DFT results

Task: estimate the r2SCAN meta-GGA result for Sc3RuPt2 (P-3m1).
Answer: ΔE_hull 36 meV atom⁻¹, E_coh per atom 6.06 eV per atom, DOS(E_F) 0.62 per eV per atom, γ_band 8.70 mJ/(mol K²), density 10.11 g/cm³ and ΔH_f (incl. SOC) -1.083 eV per atom

Q: What does r2SCAN meta-GGA give for MgPtCuZn (I-4m2)?
A: The ΔE_hull is 55 meV atom⁻¹, the E_coh per atom is 3.65 eV per atom, the DOS(E_F) is 0.32 per eV per atom, the γ_band is 3.00 mJ/(mol K²), the density is 10.18 g/cm³ and the ΔH_f (incl. SOC) is -0.446 eV per atom.

Q: What does r²SCAN+rVV10 give for Sb4As2Se3 (C2/m)?
A: The ΔE_hull is 76 meV atom⁻¹, the E_coh per atom is 2.91 eV per atom, the DOS(E_F) is 0.04 per eV per atom, the γ_band is 0.81 mJ/(mol K²), the density is 5.83 g/cm³ and the ΔH_f (incl. SOC) is -0.086 eV per atom.

Task: estimate the r2SCAN meta-GGA result for TiTa5Pt2 (P-4m2).
Answer: ΔE_hull 0.0 meV atom⁻¹, E_coh per atom 7.50 eV per atom, DOS(E_F) 0.70 per eV per atom, γ_band 13.12 mJ/(mol K²), density 16.44 g/cm³ and ΔH_f (incl. SOC) -0.543 eV per atom

Task: estimate the r2SCAN meta-GGA result for La5Cu2Zn (I4/mcm).
Answer: ΔE_hull 33 meV atom⁻¹, E_coh per atom 3.76 eV per atom, DOS(E_F) 0.96 per eV per atom, γ_band 18.16 mJ/(mol K²) and density 6.63 g/cm³

Task: estimate the r²SCAN+rVV10 result for Ag4Sn2Se5 (R-3m).
Answer: ΔE_hull 137 meV atom⁻¹, E_coh per atom 3.17 eV per atom, DOS(E_F) 0.49 per eV per atom, γ_band 12.8 mJ/(mol K²), density 6.47 g/cm³ and ΔH_f (incl. SOC) -0.151 eV per atom

Task: estimate the r2SCAN meta-GGA result for La5YAg6 (Cmmm).
Answer: ΔE_hull 12 meV atom⁻¹, E_coh per atom 3.68 eV per atom, DOS(E_F) 0.77 per eV per atom, γ_band 21.7 mJ/(mol K²) and density 7.30 g/cm³

Task: estimate the r²SCAN+U+rVV10 result for Rb2LiNiCl6 (P-3m1).
Answer: ΔE_hull 44 meV atom⁻¹, DOS(E_F) 0.24 per eV per atom, γ_band 5.6 mJ/(mol K²) and density 3.15 g/cm³

Q: What does r2SCAN meta-GGA give for YPd8Pt4 (I4/mmm)?
A: The ΔE_hull is 55 meV atom⁻¹, the E_coh per atom is 4.88 eV per atom, the DOS(E_F) is 1.06 per eV per atom, the γ_band is 32.4 mJ/(mol K²), the density is 13.33 g/cm³ and the ΔH_f (incl. SOC) is -0.294 eV per atom.

Task: estimate the r2SCAN meta-GGA result for BaPt4Ge (C2/m).
Answer: ΔE_hull 101 meV atom⁻¹, E_coh per atom 5.36 eV per atom, DOS(E_F) 0.33 per eV per atom, γ_band 4.68 mJ/(mol K²), density 13.62 g/cm³ and ΔH_f (incl. SOC) -0.548 eV per atom

Q: What does r2SCAN meta-GGA give for WNi2Pt (I-4m2)?
A: The ΔE_hull is 30 meV atom⁻¹, the E_coh per atom is 5.91 eV per atom, the DOS(E_F) is 0.63 per eV per atom, the γ_band is 5.96 mJ/(mol K²), the density is 16.03 g/cm³ and the ΔH_f (incl. SOC) is -0.163 eV per atom.

Task: estimate the r2SCAN meta-GGA result for Rh4Ge3P (Pm).
Answer: ΔE_hull 15 meV atom⁻¹, E_coh per atom 5.23 eV per atom, DOS(E_F) 0.25 per eV per atom, γ_band 4.64 mJ/(mol K²) and density 9.27 g/cm³

Q: What does r2SCAN meta-GGA give for SrCo3Si2 (P6/mmm)?
A: The ΔE_hull is 119 meV atom⁻¹, the E_coh per atom is 4.48 eV per atom, the DOS(E_F) is 0.45 per eV per atom, the γ_band is 6.30 mJ/(mol K²) and the density is 6.21 g/cm³.

Task: estimate the r2SCAN meta-GGA result for Zn7Al6 (R-3m).
Answer: ΔE_hull 88 meV atom⁻¹, E_coh per atom 2.36 eV per atom, DOS(E_F) 0.32 per eV per atom, γ_band 9.8 mJ/(mol K²) and density 5.14 g/cm³

Q: What does r2SCAN meta-GGA give for YSc2O4 (Cmcm)?
A: The ΔE_hull is 32 meV atom⁻¹, the E_coh per atom is 7.01 eV per atom, the DOS(E_F) is 0.14 per eV per atom, the γ_band is 2.38 mJ/(mol K²) and the density is 4.86 g/cm³.

Task: estimate the r2SCAN meta-GGA result for ZrPdPtAu (I-4m2).
Answer: ΔE_hull 9 meV atom⁻¹, E_coh per atom 5.56 eV per atom, DOS(E_F) 0.32 per eV per atom, γ_band 2.96 mJ/(mol K²), density 14.57 g/cm³ and ΔH_f (incl. SOC) -0.840 eV per atom

Task: estimate the r2SCAN meta-GGA result for NaNiMnSe3 (P2_1/m).
Answer: ΔE_hull 72 meV atom⁻¹, E_coh per atom 3.50 eV per atom, DOS(E_F) 0.38 per eV per atom, γ_band 5.34 mJ/(mol K²) and density 4.91 g/cm³

Q: What does r2SCAN meta-GGA give for ScTaRu2 (Fm-3m)?
A: The ΔE_hull is 0.0 meV atom⁻¹, the E_coh per atom is 6.82 eV per atom, the DOS(E_F) is 0.10 per eV per atom, the γ_band is 0.92 mJ/(mol K²), the density is 11.22 g/cm³ and the ΔH_f (incl. SOC) is -0.683 eV per atom.

Q: What does r2SCAN meta-GGA give for Ca2Au3Ga2 (Cmcm)?
A: The ΔE_hull is 17 meV atom⁻¹, the E_coh per atom is 3.58 eV per atom, the DOS(E_F) is 0.35 per eV per atom, the γ_band is 5.74 mJ/(mol K²), the density is 8.98 g/cm³ and the ΔH_f (incl. SOC) is -0.723 eV per atom.

Q: What does r2SCAN meta-GGA give for Ce3CoAlS7 (P6_3)?
A: The ΔE_hull is 0.0 meV atom⁻¹, the E_coh per atom is 5.29 eV per atom, the DOS(E_F) is 0.76 per eV per atom, the γ_band is 21.4 mJ/(mol K²) and the density is 4.63 g/cm³.

Q: What does r2SCAN meta-GGA give for NiPt3 (Imm2)?
A: The ΔE_hull is 76 meV atom⁻¹, the E_coh per atom is 5.45 eV per atom, the DOS(E_F) is 0.95 per eV per atom, the γ_band is 8.96 mJ/(mol K²), the density is 18.43 g/cm³ and the ΔH_f (incl. SOC) is -0.017 eV per atom.

Task: estimate the r2SCAN meta-GGA result for Y2NiAu (P2_1/m).
Answer: ΔE_hull 22 meV atom⁻¹, E_coh per atom 4.72 eV per atom, DOS(E_F) 0.61 per eV per atom, γ_band 5.72 mJ/(mol K²), density 8.17 g/cm³ and ΔH_f (incl. SOC) -0.668 eV per atom

Q: What does r²SCAN+rVV10 give for EuBi3O4Cl3 (I4mm)?
A: The ΔE_hull is 11 meV atom⁻¹, the E_coh per atom is 4.18 eV per atom, the DOS(E_F) is 0.40 per eV per atom, the γ_band is 10.4 mJ/(mol K²), the density is 7.71 g/cm³ and the ΔH_f (incl. SOC) is -1.766 eV per atom.

Q: What does r2SCAN meta-GGA give for Zr3NiSi2 (Pnma)?
A: The ΔE_hull is 38 meV atom⁻¹, the E_coh per atom is 6.02 eV per atom, the DOS(E_F) is 0.65 per eV per atom, the γ_band is 9.24 mJ/(mol K²) and the density is 6.06 g/cm³.